DFT results

r2SCAN gives HfPd5Zn in P4/mmm a D(EF) of 0.35 per eV per atom.
r2SCAN gives orthorhombic Mg2Au5Ga in Pbam a D(EF) of 0.25 per eV per atom.
r2SCAN predicts that La3Cu4Ga2 in C2/m has a D(EF) of 0.73 per eV per atom.
r2SCAN predicts that BiZrO4 in Cmmm has a D(EF) of 0.24 per eV per atom.
r2SCAN gives trigonal V10Ge6B in P-31m a D(EF) of 0.63 per eV per atom.
r2SCAN predicts that Ho4IrIn in F-43m has a D(EF) of 0.59 per eV per atom.
r2SCAN predicts that hexagonal MnCu3 in P63/mmc has a D(EF) of 0.40 per eV per atom.
r2SCAN gives tetragonal SrPd4As3 in P4/mmm a D(EF) of 0.49 per eV per atom.
r2SCAN gives hexagonal Ca4Al5 in P63/mmc a D(EF) of 0.49 per eV per atom.
r2SCAN gives orthorhombic NbIr6Al5 in Immm a D(EF) of 0.24 per eV per atom.
r2SCAN gives orthorhombic HfCu6Al6 in Immm a D(EF) of 0.30 per eV per atom.
r2SCAN+rVV10 predicts that rhombohedral Rb3Ce3PuS8 in R-3m has a D(EF) of 1.02 per eV per atom.
r2SCAN predicts that Hf4GeAs in P4/mcc has a D(EF) of 0.34 per eV per atom.
r2SCAN predicts that cubic TaH2 in Fm-3m has a D(EF) of 0.34 per eV per atom.
r2SCAN predicts that monoclinic Ag8Zn2In in C2/m has a D(EF) of 0.25 per eV per atom.
r2SCAN predicts that Ta3W13 in Amm2 has a D(EF) of 0.34 per eV per atom.